| formula | space group | case | functional | result |
|---|---|---|---|---|
| TiTaRe2 | Fm-3m | partner: MgO(001) | r2SCAN meta-GGA | work of adhesion to MgO(001) by r2SCAN 1.79 J/m² |
| RhW | Pmma, No. 51 | partner: MgO(001), face: (1 0 0) | r2SCAN meta-GGA | work of adhesion to MgO(001) by r2SCAN 0.55 J/m²; wetting ratio with MgO(001) by r2SCAN 0.11; energy of the interface with MgO(001) by r2SCAN 3.16 J/m² |